Task: estimate the r²SCAN result for rhombohedral KBa3Ir2NbO12 in R3m, #160 (remark: the magnetic order is undecided).
Answer: magnetic moment 0.00 μB per formula unit

Q: What does optB86b-vdW give for triclinic Si31P2Se31S32 in P1, #1?
A: The magnetic moment is 0.00 μB per formula unit.

Q: What does AM05 give for trigonal CoPdNi4 in P3m1, #156 (remark: another spin order may be lower)?
A: The magnetic moment is 4.50 μB per formula unit.

Task: estimate the r2SCAN+rVV10 result for monoclinic Ra2AgFeS4 in P21/m, #11.
Answer: magnetic moment 0.00 μB per formula unit

Q: What does r2SCAN+rVV10 give for orthorhombic LaNdTe3 in Pnma, #62 (remark: 4f moments left out)?
A: The magnetic moment is 0.00 μB per formula unit.

Task: estimate the r²SCAN result for ErSc3O6 in Ia-3 (remark: 4f moments left out).
Answer: magnetic moment 0.00 μB per formula unit

Q: What does r2SCAN+rVV10 give for RbScHf2Te6 in P-31m?
A: The magnetic moment is 0.00 μB per formula unit.

Task: estimate the r²SCAN result for orthorhombic LaPdO2Cl in Pnma, #62.
Answer: magnetic moment 0.00 μB per formula unit

Task: estimate the r2SCAN+rVV10 result for rhombohedral Ag2GeTeO6 in R3, #146.
Answer: magnetic moment 0.00 μB per formula unit

Task: estimate the r²SCAN result for tetragonal TiTa2Au in P4/nmm, #129.
Answer: magnetic moment 0.00 μB per formula unit

Task: estimate the r²SCAN result for tetragonal EuHBr in P4/nmm, #129.
Answer: magnetic moment 7.00 μB per formula unit

Q: What does GGA-PBEsol give for trigonal HfTa2N4H2 in P-3m1, #164?
A: The magnetic moment is 0.00 μB per formula unit.